Br6 Na3 Pu1 (R3); HSE06; calculated band gap E<sub>g</sub>: 3.48 eV
O7 Pr2 Zr2 (Fd-3m); GW (G₀W₀@r²SCAN) (remark: 4f levels left out); calculated band gap E<sub>g</sub>: 5.75 eV